Computed values

Compound, Space group, System, Method, Remark, Result
Ca2Ag7, Cmcm, -, DFT (r2SCAN), "metallic, and in good metals electrons carry most of the heat", "bulk modulus divided by modulus of rigidity 2.71; P-wave velocity VP 3.76 km/s; vt 1.87 km/s; average speed of sound 2.10 km/s; TD 228 K; κph,min 0.56 W/(m·K)"
NpI3, Cmcm, -, r2SCAN+rVV10, -, C44 6.5 GPa; C55 21.9 GPa; C66 10.4 GPa
C2H3CuN4S, P21/c, "(100) surface plane, top layer H (out of CH), then C (out of CH) and 2 H", r2SCAN+rVV10, -, surface formation energy 0.2 J/m2
YPt5Si2, Immm, -, DFT (r2SCAN), -, mean atomic volume 16 Å³ per atom
SrZn2Al2, Fmmm, -, LDA (VWN), -, electronic DOS in a window of about ±0.4 eV centered on the Fermi energy 0.395 states/eV per atom
Ti6Rh5Pd, Immm, -, DFT (r2SCAN), -, (ρλ)_max (worst transport axis) 14.2 ×10⁻¹⁶ Ω m²
MnRhSe2, Pmm2, -, r2SCAN with spin–orbit coupling, -, MAE per unit volume 0.92 MJ/m³; magneto-crystalline anisotropy energy E_MCA 0.47 meV per magnetic atom
LaYRhCu, F-43m, -, DFT (r2SCAN), -, a-axis lattice constant 7.058 Å; ρ 7.448 g/cm^3; average nearest-neighbor distance 3.056 Å; closest atom–atom distance 3.056 Å
HfTiMoCu, F-43m, -, PET-OMat-S (machine-learned potential), -, longitudinal wave speed cL in a polycrystal 4.732 km/s; polycrystalline transverse sound velocity 2.405 km/s; θD^el 315.8 K
PdIn6Ga2O8, Fm-3m, -, DFT (r2SCAN), -, 4d orbital population per Pd atom (occupied states) 9.2; occupied Pd 4d band centre relative to the VBM -2.77 eV; 5s orbital population per In atom (occupied states) 0.9; occupied In 5s band centre relative to the VBM -4.13 eV; 5p orbital population per In atom (occupied states) 1.1; occupied In 5p band centre relative to the VBM -2.93 eV
MnFeB, Cmcm, -, DFT (r2SCAN), -, 3d orbital population per Mn atom (occupied states) 5.8; band center ε_3d − EF of occupied Mn states -2.34 eV; 3d orbital population per Fe atom (occupied states) 6.7; band center ε_3d − EF of occupied Fe states -2.39 eV; 2p orbital population per B atom (occupied states) 2.7; band center ε_2p − EF of occupied B states -5.22 eV
K3Cr(AsO4)2, P-3m1, -, r2SCAN+U, -, conduction-band effective mass parallel to the ab plane 1.6 m_0
AgInO(SeO4), C2/c, -, DFT (r2SCAN), has imaginary modes; without LO-TO splitting, highest-frequency Γ mode without LO–TO splitting 863 cm⁻¹
V4MnAl, C2/m, -, DFT (r2SCAN), -, Al NQCC (absolute value) 1.82 MHz; highest-frequency Al NQR line 0.539 MHz
AgCdInS3, Cm, "(010) surface plane, t_film = 8.1 Å", hybrid DFT (HSE06), -, surface formation energy 0.4 J/m2
Bi2ZnPdO6, R3, electrons, r2SCAN with spin–orbit coupling, "The undoped crystal's own electrons and holes change the coefficient by 10 μV/K or more up to 10¹⁹ per cm³ at 900 K, and the second set's often at heavier doping and lower temperature too. Those values hang on the gap, and on giving electrons and holes the same relaxation time. r2SCAN usually makes a gap too narrow. HSE06 gives these bands a gap of 1.74 eV", absolute Seebeck coefficient S(T = 600 K) at doping level N = 1e+18 cm⁻³ -630 μV K⁻¹; absolute Seebeck coefficient S(T = 600 K) at doping level N = 1e+19 cm⁻³ -434 μV K⁻¹; absolute Seebeck coefficient S(T = 600 K) at doping level N = 1e+20 cm⁻³ -241 μV K⁻¹; absolute Seebeck coefficient S(T = 600 K) at doping level N = 1e+21 cm⁻³ -84 μV K⁻¹
montroydite (HgO), -, under +3.38% shear between [100] and [001], HSE06+D3, -, lowest optical-branch frequency at the BZ center (negative for an imaginary mode) 37.09 cm⁻¹
ScNiCu, Cmcm, -, DFT (r2SCAN), -, shear modulus G 44.9 GPa; Young's modulus E 120 GPa; Poisson's ratio σ 0.34; ρ 6.38 g/cm^3; inverse volume compressibility 125 GPa; universal anisotropy index (5G_V/GR + KV/KR − 6) 0.40
Pt2Al3, P-3m1, -, DFT (PBEsol), -, c33 312.7 GPa; c44 84.87 GPa; νH 0.288; longitudinal wave speed cL in a polycrystal 5.295 km/s; polycrystalline transverse sound velocity 2.886 km/s; θD^el 381.5 K
KMnBiCl6, P312, -, DFT (r2SCAN), -, electron effective mass m* 1.19 m_0
Ca2MnPt4Si3, P-4m2, -, DFT (r2SCAN), -, net magnetic moment μ 0.0 μB per atom
MgScPdCu, F-43m, -, DFT (r2SCAN), -, electronic DOS in a window of about ±0.2 eV centered on the Fermi energy 0.603 states/eV per atom; mean magnitude of the group velocity on the Fermi surface 6.061 10⁵ m/s; orientationally averaged unscreened plasma frequency 6.338 eV; orientationally averaged ρλ figure of merit 8.529 10⁻¹⁶ Ω m²
RhCu8, I4/mmm, -, DFT (r2SCAN), -, bulk modulus K 175 GPa
KAlTe2, I4/mcm, -, r2SCAN+rVV10, -, ρ 4.21 g/cm^3; crystal binding energy relative to isolated atoms 3.37 eV/atom